We ran r2SCAN on tetragonal Br₅ClCs₂Po (space group No. 107) and found that its volume of the unit cell is 681.4 Å³ and its number of atoms in the cell is 18.
When hexagonal Nb₃S₄ (space group No. 176) is calculated with PBE, the volume of the unit cell (Z = 2) is 272.2 Å³.
We ran r2SCAN+rVV10 on cubic Br₆Cs₂InSc (space group No. 225) and found that its volume of the unit cell (Z = 4) is 1488 Å³.
We ran r2SCAN on MgO₃Si post-perovskite and found that its volume of the unit cell (Z = 4) is 162.0 Å³ and its volume per atom is 8.100 Å³.